Calculated properties

We ran PBEsol on Ba$_3$SiAlSn$_2$ (Imm2) and found that its unit-cell volume is 463.3 Å³ and its number of atoms in the cell is 14.
We ran HSE06 on A15 V$_3$Sb (Pm$\bar{3}$n) and found that its unit cell volume (8 atoms) is 115.9 Å³ and its volume per atom is 14.48 Å³.
We ran MACE-MPA-0 (machine-learned potential) on KRbSn$_2$O$_3$ (R$\bar{3}$m) and found that its unit cell volume (hexagonal axes) is 500.0 Å³ and its number of formula units Z is 3.
When ZnPbS$_2$ (Pmmn) is calculated with PET-MAD-S 1.6 (machine-learned potential), the unit cell volume is 171.6 Å³, the number of formula units Z is 2 and the volume per atom is 21.45 Å³.
We ran PBEsol on cubic perovskite CsMgF$_3$ and found that its volume of the conventional unit cell (5 atoms) is 72.84 Å³.
We ran r²SCAN on Bi$_3$RuMn$_2$O$_9$ (C2/m) and found that its unit cell volume is 371.6 Å³ and its number of formula units Z is 2.
We ran PBE on WO$_3$ (Pm$\bar{3}$m) and found that its cell volume (4 atoms) is 55.20 Å³.
When K3NaCu4Mo4N8 (I-4m2) is calculated with PBE, the volume of the conventional unit cell is 660.7 Å³ and the number of atoms in the cell is 40.